DFT results

Within r2SCAN, monoclinic Au₄Pd₃Mn₂ (space group C2/m) is found to have an energy above the ground-state hull of 29 meV/atom, a cohesive energy (E_coh) of 3.93 eV atom⁻¹, an electronic density of states at the Fermi level N(EF) of 0.30 per eV per atom, a bare electronic specific heat coefficient γ of 6.39 mJ/(mol K²), a ρ_calc of 13.99 g/cm3 and a heat of formation with spin-orbit effects included of -0.335 eV atom⁻¹.

Zr5Al2Sn (space group I4/mcm) was studied in r2SCAN, where its energy above the ground-state hull equals 50 meV/atom, its cohesive energy (E_coh) equals 5.33 eV atom⁻¹, its electronic density of states at the Fermi level N(EF) equals 0.72 per eV per atom, its bare electronic specific heat coefficient γ equals 13.68 mJ/(mol K²), its ρ_calc equals 6.08 g/cm3 and its heat of formation with spin-orbit effects included equals -0.473 eV atom⁻¹.

Within r2SCAN, orthorhombic SnIn₃Y₂ (space group Pmm2) is found to have an energy above the ground-state hull of 142 meV/atom, a cohesive energy (E_coh) of 3.61 eV atom⁻¹, an electronic density of states at the Fermi level N(EF) of 0.34 per eV per atom, a bare electronic specific heat coefficient γ of 4.86 mJ/(mol K²), a ρ_calc of 6.96 g/cm3 and a heat of formation with spin-orbit effects included of -0.498 eV atom⁻¹.

orthorhombic Ni₂VTi₃ (space group Pmma) was studied in r2SCAN, where its energy above the ground-state hull equals 30 meV/atom, its cohesive energy (E_coh) equals 4.92 eV atom⁻¹, its electronic density of states at the Fermi level N(EF) equals 0.86 per eV per atom, its bare electronic specific heat coefficient γ equals 12.18 mJ/(mol K²) and its ρ_calc equals 6.14 g/cm3.

orthorhombic Al₅Pt₃La₂ (space group Ibam) was studied in r2SCAN, where its energy above the ground-state hull equals 13 meV/atom, its cohesive energy (E_coh) equals 5.36 eV atom⁻¹, its electronic density of states at the Fermi level N(EF) equals 0.50 per eV per atom, its bare electronic specific heat coefficient γ equals 11.7 mJ/(mol K²), its ρ_calc equals 8.44 g/cm3 and its heat of formation with spin-orbit effects included equals -1.062 eV atom⁻¹.

Within r2SCAN, tetragonal AgSc₃O (space group I4/mcm) is found to have an energy above the ground-state hull of 0.0 meV/atom, a cohesive energy (E_coh) of 5.03 eV atom⁻¹, an electronic density of states at the Fermi level N(EF) of 0.27 per eV per atom, a bare electronic specific heat coefficient γ of 3.20 mJ/(mol K²) and a ρ_calc of 5.09 g/cm3.

Within r2SCAN+rVV10, monoclinic In₃TmSm₂Te₆ (space group C2/m) (remark: 4f levels left out) is found to have an energy above the ground-state hull of 30 meV/atom, an electronic density of states at the Fermi level N(EF) of 0.019 per eV per atom, a bare electronic specific heat coefficient γ of 0.6 mJ/(mol K²), a ρ_calc of 6.51 g/cm3 and a heat of formation with spin-orbit effects included of -1.122 eV atom⁻¹.

monoclinic ZnAgCa₃ (space group P2₁/m) was studied in r2SCAN, where its energy above the ground-state hull equals 13 meV/atom, its cohesive energy (E_coh) equals 2.35 eV atom⁻¹, its electronic density of states at the Fermi level N(EF) equals 0.65 per eV per atom, its bare electronic specific heat coefficient γ equals 7.60 mJ/(mol K²) and its ρ_calc equals 3.34 g/cm3.

Within r2SCAN, tetragonal CuCoSc₄ (space group P4/mmm) is found to have an energy above the ground-state hull of 20 meV/atom, a cohesive energy (E_coh) of 4.30 eV atom⁻¹, an electronic density of states at the Fermi level N(EF) of 0.62 per eV per atom, a bare electronic specific heat coefficient γ of 8.70 mJ/(mol K²) and a ρ_calc of 4.28 g/cm3.

Ta2V3Ru (space group R-3m) was studied in r2SCAN, where its energy above the ground-state hull equals 0.0 meV/atom, its cohesive energy (E_coh) equals 6.35 eV atom⁻¹, its electronic density of states at the Fermi level N(EF) equals 0.69 per eV per atom, its bare electronic specific heat coefficient γ equals 9.72 mJ/(mol K²), its ρ_calc equals 11.36 g/cm3 and its heat of formation with spin-orbit effects included equals -0.320 eV atom⁻¹.

Within r2SCAN, tetragonal Zr₂Sc₉Y (space group P4/mmm) is found to have an energy above the ground-state hull of 81 meV/atom, a cohesive energy (E_coh) of 4.24 eV atom⁻¹, an electronic density of states at the Fermi level N(EF) of 0.85 per eV per atom, a bare electronic specific heat coefficient γ of 24.0 mJ/(mol K²) and a ρ_calc of 3.68 g/cm3.

Within r2SCAN, Ti2S3 (space group Cc) is found to have an energy above the ground-state hull of 0.0 meV/atom, a cohesive energy (E_coh) of 5.29 eV atom⁻¹, an electronic density of states at the Fermi level N(EF) of 0.48 per eV per atom, a bare electronic specific heat coefficient γ of 5.65 mJ/(mol K²) and a ρ_calc of 3.63 g/cm3. In the lab, Ti2S3 (cubic, Fd-3m) shows a density of 3.584 g/cm³.